Calculated properties

| Crystal | Space group | Theory | Flatness of the equilibrium shape | Mean surface energy of the equilibrium shape [J/m²] | Formation energy of a 5 nm particle [eV per atom] | Sphericity of the equilibrium shape |
|---|---|---|---|---|---|---|
| Ba2La2O5 | #62 | r²SCAN | 1.045 | 0.78 | -3.084 | 0.94 |